Crystal	Space group	Case	Functional	Remark	Substitutional energy [eV]
V4MoCr3	#47	point defect Fe(Cr) (14-fold site), 1 in 12	DFT (r2SCAN)	-	-0.39
Mg2OS	Pmmn	P substituting for S, 1 in 8	PBEsol+D3(BJ)	doubtful: it includes the strain energy of another functional's geometry	3.44
TaNbW4	P-3m1	Pb substituting for Ta, 1 in 6	DFT (r2SCAN)	-	3.10
Bi2Ge3O9	#176	point defect Re(Bi), 1 in 4	hybrid DFT (HSE06)	-	3.66
Zr2WGe2	#127	point defect Ta(Zr), 1 in 12	mBEEF	doubtful: it includes the strain energy of another functional's geometry	1.33
SiO2	P1	Sb substituting for Si (site 1 of 4), 1 in 16	MS1	doubtful: it includes the strain energy of another functional's geometry	6.25
Hf2FeSi2	C2/m	As substituting for Si (next to 1 Fe, 7 Hf and 1 Si), 1 in 12	r2SCAN+SOC	doubtful: it includes the strain energy of another functional's geometry	-0.02
V2Mo2Ge3Si5	Amm2	Hf substituting for V (next to 3 Ge and 7 Si), 1 in 6	PET-OMat-S (machine-learned potential)	-	0.43
CaScZn4	F-43m	Al substituting for Zn, 1 in 16	DFT-PBEsol	-	-0.20
Sr4Fe4O11	Cmmm	S substituting for O (site 1 of 3), 1 in 22	DFT-PBEsol	not the ground state	3.31
Sn2AsTe	#166	point defect I(Te), 1 in 7	DFT (r2SCAN)	-	-0.21
MnTiVSe4	#1	point defect Mg(Ti), 1 in 4	DFT (LDA)	doubtful: it includes the strain energy of another functional's geometry	1.12
AgAlSTe	#24	point defect I(Te), 1 in 8	r2SCAN-L	doubtful: it includes the strain energy of another functional's geometry	1.23
Mo3S5Se	#156	point defect Bi(Mo) (site 2 of 3), 1 in 12	DFT (r2SCAN)	doubtful: it includes the strain energy of another functional's geometry	6.45
La2Pd4AuSb3	#21	point defect Cu(Pd) (site 2 of 3), 1 in 12	hybrid DFT (HSE06)	doubtful: it includes the strain energy of another functional's geometry	0.96
La2Pt4CuSi3	#21	point defect As(Si) (5-fold site), 1 in 9	SevenNet-0 (machine-learned potential)	-	0.35
pyrochlore Y2V2O7	-	point defect Hf(V), 1 in 8	r2SCAN+rVV10	-	-3.07
Cu3Zn	Pm-3m	Au substituting for Cu, 1 in 24	SevenNet-l3i5 (machine-learned potential)	-	0.05
Ba3Hg10In	#12	point defect Sn(Hg) (10-fold site), 1 in 20	hybrid DFT (HSE06)	-	0.05
Ti5NbCo6	#12	point defect Fe(Co) (next to 5 Co, 2 Nb and 6 Ti), 1 in 12	DFT-PBEsol	doubtful: it relaxed to a cell whose proportions differ from the given one's by over 8%	0.19
NbWIr3Co3	#38	point defect Ru(Ir) (site 1 of 2), 1 in 12	DFT-PBEsol	-	0.44
RaSrHfSnO6	F-43m	La substituting for Ra, 1 in 4	DFT-PBEsol	doubtful: the cell's symmetry or starting geometry may have kept it from a lower structure	0.81
H6AlO4I	#15	point defect Se(I), 1 in 4	hybrid DFT (HSE06)	-	2.25
chalcopyrite InGaSb2	-	point defect Al(In), 1 in 8	DFT-PBEsol	-	-0.04